First-principles data

PBEsol run on Pb₃Hg₂Se₂Te₃ (R3m, no. 160) finished: unit-cell volume (hexagonal axes, 30 atoms) = 865.1 Å³
r2SCAN run on intermetallic Ba₂RhAu₃Sn₄ (P-4m2, no. 115) finished: conventional cell volume (Z = 1) = 256.4 Å³
HSE06 run on Y₁₀PN (P2/m, no. 10) finished: unit cell volume = 352.0 Å³, number of formula units Z = 1
PBEsol run on CaZnPN (P4/nmm, no. 129) finished: unit cell volume = 122.9 Å³, number of atoms in the cell = 8
HSE06 run on Ni2In-type SrH₂ finished: volume of the conventional unit cell (Z = 2) = 83.10 Å³
PBEsol run on Mg₈Te₇O (P3m1, no. 156) finished: conventional cell volume = 469.4 Å³, number of formula units Z = 1, volume per atom = 29.34 Å³
optB88-vdW run on Al₃InSb₂Bi₂ (Fmm2, no. 42) finished: unit cell volume = 949.2 Å³, number of atoms in the cell = 32
PBEsol run on Ni₄GeSi₃ (R3, no. 146) finished: volume of the conventional unit cell (hexagonal axes, 24 atoms) = 277.9 Å³, volume per atom = 11.58 Å³
PBEsol run on Mg₂PN₃ (Cmce, no. 64) finished: unit cell volume = 486.4 Å³, number of formula units Z = 8
MACE-MPA-0 (machine-learned potential) run on cobalt germanide (Co₃Ge) (Fm-3m, no. 225) finished: conventional cell volume = 184.2 Å³, number of formula units Z = 4
r2SCAN run on Nb2BN (Cmcm) finished: volume of the conventional unit cell = 176.6 Å³, number of formula units Z = 4
r2SCANh run on Ag₄₀GeSi₇O₃₂ (Cm, no. 8) finished: unit cell volume = 2272 Å³, number of atoms in the cell = 160